Computed values

At the DFT-r2SCAN level, LaNi4Pt [Cmmm, No. 65] shows a states at the Fermi level of 0.68 per eV per atom. At the r²SCAN+SOC level, electrons in Ba2HfO4 [Pbam] shows a Seebeck coefficient at 600 K (doping 1e+18 per cm³) of -532 μV/K, a Seebeck coefficient at 600 K (doping 1e+19 per cm³) of -335 μV/K, a Seebeck coefficient at 600 K (doping 1e+20 per cm³) of -154 μV/K and a Seebeck coefficient at 600 K (doping 1e+21 per cm³) of -50 μV/K. At the r²SCAN+rVV10 level, Sn6PTe3S2 [C2/m, No. 12] shows a field gradient Vzz (P) of -1.93 ×10²¹ V/m², a field gradient's asymmetry (P) of 0.23, a field gradient Vzz (S) of -2.60 ×10²¹ V/m², a field gradient's asymmetry (S) of 0.21, a quadrupole coupling size (S) of 4.36 MHz and a highest NQR line (S) of 2.20 MHz. At the DFT-r2SCAN level, the (10-11) surface of Zr6Ti12O [R-3m] shows a surface energy of 1.93 J/m².